According to r2SCAN+rVV10, RbLiThTe3 (space group Cmcm, No. 63) has a quadrupole coupling size (Li) of 0.035 MHz, a highest NQR line (Li) of 0.019 MHz, a field gradient Vzz (Th) of -7.45 ×10²¹ V/m², a field gradient's asymmetry (Th) of 0.96, a quadrupole coupling size (Th) of 560 MHz and a highest NQR line (Th) of 149 MHz.
According to r2SCAN+rVV10, RbZnNpTe3 (space group Cmcm) has a quadrupole coupling size (Zn) of 9.39 MHz and a highest NQR line (Zn) of 2.70 MHz.
According to r2SCAN+U, RbCoCr2O8 (space group P-1) has a quadrupole coupling size (Co) of 18.8 MHz, a highest NQR line (Co) of 3.85 MHz, a field gradient Vzz (Cr) of 1.55 ×10²¹ V/m², a field gradient's asymmetry (Cr) of 0.97, a quadrupole coupling size (Cr) of 5.62 MHz and a highest NQR line (Cr) of 3.22 MHz.
According to r2SCAN+rVV10, Cs6HI2Cl3 (space group C2/m, No. 12) has a quadrupole coupling size (I) of 23.0 MHz and a highest NQR line (I) of 6.19 MHz.
At the r2SCAN meta-GGA level, Ca2PdPt4Ge3 (space group P-4m2, No. 115) shows a quadrupole coupling size (Pd) of 57.4 MHz and a highest NQR line (Pd) of 17.2 MHz.
At the r2SCAN meta-GGA level, ZrCu2Zn10 (space group Fmmm) shows a quadrupole coupling size (Cu) of 8.45 MHz and a highest NQR line (Cu) of 4.69 MHz.
At the r2SCAN+rVV10 level, (XeF2)(IF5) (space group I4/m, No. 87) shows a quadrupole coupling size (I) of 799 MHz and a highest NQR line (I) of 240 MHz.
According to r2SCAN+rVV10, KHC5O4S2 (space group P21/c, No. 14) has a quadrupole coupling size (H) of 0.062 MHz and a highest NQR line (H) of 0.054 MHz.
According to r2SCAN meta-GGA, Mn2TiSi (space group P4/mmm) has a quadrupole coupling size (Ti) of 15.9 MHz, a highest NQR line (Ti) of 3.40 MHz, a field gradient Vzz (Si) of 1.74 ×10²¹ V/m² and a field gradient's asymmetry (Si) of 0.00.
At the r2SCAN meta-GGA level, Ni7InAs2 (space group I4/mmm, No. 139) shows a quadrupole coupling size (As) of 9.08 MHz and a highest NQR line (As) of 4.54 MHz.
At the r2SCAN meta-GGA level, Zr4InN2 (space group Cmcm) shows a quadrupole coupling size (N) of 0.452 MHz and a highest NQR line (N) of 0.431 MHz.
At the r2SCAN meta-GGA level, WRh2Pd (space group Pmmn, No. 59) shows a quadrupole coupling size (Pd) of 52.1 MHz and a highest NQR line (Pd) of 15.0 MHz.